formula; symmetry; method; energy above the convex hull [meV per atom]; atomisation energy per atom [eV atom⁻¹]; density of states at the Fermi level [per eV per atom]; unenhanced Sommerfeld coefficient γ [mJ/(mol K²)]; volumetric mass density [g/cm³]
hexagonal InAg2Sc; No. 194; DFT-r2SCAN; 77; 3.30; 0.60; 5.68; 7.71